Simulation summary

## Al2 Cu1 Rh1 [P4/mmm, tetragonal]
r²SCAN results
DOS at E$_{F}$: 0.33 per eV per atom